r2SCAN meta-GGA predicts that V$_2$ZnSi$_3$ (P4/mmm) has a unit cell volume (Z = 13) of 1006 Å³.
r²SCAN+D3(BJ) gives Li$_2$ClF (P4/mmm) a volume of the unit cell (4 atoms) of 50.10 Å³.
DFT-LDA gives Cd$_4$HgZnSe$_6$ (P3m1) a unit cell volume (Z = 1) of 320.9 Å³.
r²SCAN+rVV10 predicts that V$_2$OS$_3$ (P2$_1$/m) has a unit cell volume of 201.1 Å³ and a number of formula units Z of 2.
PET-OMAD-S (machine-learned potential) predicts that Ni$_3$N$_4$ (Fd-3m) has a volume of the unit cell of 488.9 Å³, a number of formula units Z of 8 and a volume per atom of 8.730 Å³.
HSE06 hybrid DFT predicts that Rh$_3$Sn$_4$ (R-3m) has a unit cell volume (hexagonal axes) of 391.4 Å³ and a number of atoms in the cell of 21.
PET-OMat-S+D3(BJ) (machine-learned potential) predicts that Be$_2$CdHgTe$_4$ (I-4) has a cell volume of 438.2 Å³, a number of formula units Z of 2 and a volume per atom of 27.39 Å³.
r2SCAN meta-GGA predicts that Ti$_3$InAl$_2$ (P4/mmm) has a unit cell volume of 102.0 Å³ and a number of atoms in the cell of 6.
SevenNet-0+D3(BJ) (machine-learned potential) gives Ca$_3$CdF$_4$Cl$_4$ (Pm) a conventional cell volume (12 atoms) of 238.7 Å³.
optB86b-vdW gives SnHgSeTe (Pmc2$_1$) a volume of the conventional unit cell (Z = 2) of 225.4 Å³.
r2SCAN meta-GGA gives TiNi4In3 (I4/mmm) a cell volume (16 atoms) of 233.8 Å³.
PET-MAD-S 1.6+D3(BJ) (machine-learned potential) gives C$_7$H$_3$F$_2$Sb (P2$_1$/m) a cell volume (Z = 2) of 335.2 Å³.
PET-OMAD-S (machine-learned potential) gives B$_5$P$_3$AsSb (R3m) a unit cell volume (hexagonal axes, Z = 3) of 394.5 Å³.
MACE-MPA-0 (machine-learned potential) gives Sc$_4$CoPt$_3$ (Pmm2) (remark: doubtful: it relaxed to a cell whose proportions differ from the given one's by over 8%) a cell volume of 148.0 Å³ and a number of atoms in the cell of 8.
HSE06 hybrid DFT gives Mn$_2$PtB$_2$ (Cmmm) a volume of the unit cell of 112.8 Å³ and a number of atoms in the cell of 10.
vdW-DF-cx predicts that alpha-P4S3 (Pnma) has a volume of the unit cell (Z = 8) of 1314 Å³.